Formula	Symmetry	Functional	Result
ordered WTe₀.₂₅S₁.₇₅	#6	r2SCAN+D3(BJ)	unit cell volume 233.3 Å³; number of atoms in the cell 12
niobium germanide (Nb₄Ge₃)	#23	r²SCAN	unit cell volume (112 atoms) 1872 Å³
Ni2MoS5	P-6m2	r2SCAN+rVV10	unit cell volume (Z = 1) 131.5 Å³
K₂ClBr	#166	PET-OMat-S (machine-learned potential)	volume of the unit cell (hexagonal axes) 421.2 Å³; number of formula units Z 3; volume per atom 35.10 Å³
ZrNbCu2Sn4	Cm	r²SCAN	cell volume (48 atoms) 928.5 Å³; volume per atom 19.34 Å³
titanium silicide (Ti₂Si₃)	#116	GGA-PBEsol	unit cell volume (20 atoms) 326.9 Å³
potassium lithium telluride (KLiTe)	#62	GGA-PBEsol	volume of the unit cell 336.9 Å³; number of formula units Z 4
Ba-Mg-Al compound BaMgAl₃	#119	GGA-PBEsol	conventional cell volume (Z = 2) 244.3 Å³
Os-In compound OsIn₃	#136	PET-OMAD-S (machine-learned potential)	cell volume 356.0 Å³; number of formula units Z 4; volume per atom 22.25 Å³
Ti-Ru compound Ti₃Ru	#123	HSE	unit cell volume (Z = 1) 62.73 Å³
As₃PS₆	#6	HSE06+D3(BJ)	unit cell volume 208.2 Å³; number of atoms in the cell 10
indium gallium aluminum phosphide (InGa₂Al₂P₅)	#44	r²SCAN	unit cell volume 426.0 Å³; number of formula units Z 2
V-W compound V₇W₆	#166	r²SCAN	unit cell volume (hexagonal axes) 565.3 Å³; number of formula units Z 3
Ta-Cu compound Ta₃Cu₅	#65	GGA-PBEsol	unit-cell volume 223.4 Å³; number of atoms in the cell 16; volume per atom 13.96 Å³
Ti	#229	DFT-LDA	conventional cell volume (2 atoms) 32.01 Å³
LaAgOSe	#129	HSE	unit cell volume (8 atoms) 160.2 Å³
Hf-Ta-Nb compound HfTa₃Nb₄	#141	r²SCAN	volume of the conventional unit cell (Z = 4) 590.9 Å³
B2 ScRu	Pm-3m	PET-OMat-S (machine-learned potential)	conventional cell volume (Z = 1) 33.12 Å³; volume per atom 16.56 Å³
mercury zinc selenide (Hg₃Zn₂Se₅)	#8	r²SCAN	cell volume V 532.6 Å³; number of formula units Z 2
hafnium molybdenum nitride (Hf₄MoN₅)	#166	MACE-MPA-0 (machine-learned potential)	unit cell volume (hexagonal axes, 30 atoms) 343.9 Å³
Ni-Zn-Al compound Ni₃ZnAl₂	#123	MACE-MPA-0 (machine-learned potential)	cell volume V (6 atoms) 72.33 Å³
ThFe₂SiC	#63	r²SCAN	cell volume (20 atoms) 297.6 Å³
Pd-Pt-Au compound Pd₄PtAu₃	#139	r²SCAN	cell volume V (16 atoms) 254.4 Å³
Mn-Rh-Ni-Pd compound Mn₂Rh₄NiPd	#65	PET-OMat-S (machine-learned potential)	unit cell volume 217.1 Å³; number of formula units Z 2; volume per atom 13.57 Å³
RbNa₂BO₃	#59	r²SCAN	conventional cell volume (Z = 2) 190.5 Å³
copper palladium oxide (CuPdO₂)	#98	r²SCAN	volume of the conventional unit cell 185.3 Å³; number of atoms in the cell 16
TbAs	Fm-3m	r²SCAN	cell volume V (8 atoms) 198.5 Å³
MgAlVO4	Imma	r2SCAN+U	unit cell volume 282.8 Å³; number of atoms in the cell 28
cadmium mercury sulfide (Cd₅HgS₆)	#8	GGA-PBEsol	cell volume (Z = 2) 598.1 Å³
Fe-Sn compound FeSn₄	#139	r²SCAN	unit cell volume (Z = 2) 228.6 Å³; volume per atom 22.86 Å³
ordered SnS₁.₂Te₀.₈	#156	r2SCAN+D3(BJ)	unit cell volume (15 atoms) 398.4 Å³
CaLaSe2	R-3m	GGA-PBEsol	volume of the unit cell (hexagonal axes, 12 atoms) 314.0 Å³